Simulation summary

At the r2SCAN level, Y5Ru4In in P4/mmm shows a width of the hyperbolic frequency range of 0.00 eV and an interband ε2 averaged over 800–2500 nm of 16. At the r2SCAN level, Ba8Au3In2 in Cmmm shows a width of the hyperbolic frequency range of 0.00 eV and an interband ε2 averaged over 800–2500 nm of 23.